DFT results

Ag2Co2GeO6 (C2/m)
functional: r2SCAN+U
cell volume: 245.7 Å³
number of atoms in the cell: 22

Co3Si5 (Cmcm)
functional: r²SCAN
unit cell volume (64 atoms): 763.5 Å³
volume per atom: 11.93 Å³

Ni4Ga3Al (R3)
functional: r²SCAN
cell volume V (hexagonal axes): 291.6 Å³
number of formula units Z: 3
volume per atom: 12.15 Å³

Li2BeCl4 (I-42m)
functional: r²SCAN
unit-cell volume: 303.4 Å³
number of formula units Z: 2
volume per atom: 21.67 Å³

Ru4CoNiAl6 (Cmmm)
functional: GGA-PBEsol
unit-cell volume (24 atoms): 304.4 Å³
volume per atom: 12.68 Å³

Y4PTe3 (Cmmm)
functional: r2SCAN+rVV10
unit cell volume (Z = 2): 439.7 Å³
volume per atom: 27.48 Å³

hedenbergite (CaFeSi2O6)
functional: vdW-DF2
conventional cell volume (40 atoms): 475.6 Å³

KBi2O3Cl (P6mm)
functional: r2SCAN+rVV10
volume of the unit cell (Z = 1): 182.3 Å³

NbNO (I41md)
functional: GGA-PBE
volume of the unit cell: 160.8 Å³
number of atoms in the cell: 12

CsRb3Li2In2Cl12 (R3m)
functional: GGA-PBEsol
volume of the conventional unit cell (hexagonal axes): 1589 Å³
number of formula units Z: 3

PbCdSe2 (Pmc21)
functional: r²SCAN
unit cell volume: 264.6 Å³
number of formula units Z: 2

LuNi2 Laves phase (Fd-3m)
functional: AM05
unit cell volume: 338.6 Å³
number of formula units Z: 8

WAl2As4 (P1)
functional: r2SCAN+rVV10
conventional cell volume (Z = 2): 282.9 Å³

Sn3Pb5O12 (P1)
functional: r2SCAN+rVV10
unit cell volume (20 atoms): 292.8 Å³

Rb2AlInBi2H2 (Pm)
functional: r²SCAN
unit cell volume: 237.3 Å³
number of formula units Z: 1
volume per atom: 29.66 Å³

TiCd (P4/nmm)
functional: GGA-PBE
unit cell volume: 76.69 Å³
number of atoms in the cell: 4

TiGeO4 (Cmmm)
functional: SCAN
cell volume V (Z = 2): 118.8 Å³
volume per atom: 9.902 Å³

SnSi3 (P-3m1)
functional: GGA-PBEsol
volume of the unit cell: 186.3 Å³
number of atoms in the cell: 8

TiTaGe2Si2 (F222)
functional: r²SCAN
unit cell volume: 361.9 Å³
number of formula units Z: 4

CdAl4P4S (Cm)
functional: PET-OMAD-S (machine-learned potential)
conventional cell volume (Z = 2): 422.6 Å³

TaV5N6 (P-6m2)
functional: vdW-DF-cx
unit cell volume (12 atoms): 107.1 Å³

CaGa3 (Cmcm)
functional: r2SCAN+rVV10
cell volume: 327.5 Å³
number of formula units Z: 4

LiMgLa2Au4Zn4 (C2/m)
functional: r²SCAN
volume of the unit cell (24 atoms): 483.3 Å³
volume per atom: 20.14 Å³

BaCa2SiO5 (P-42m)
functional: r²SCAN
volume of the conventional unit cell: 136.7 Å³
number of atoms in the cell: 9
volume per atom: 15.18 Å³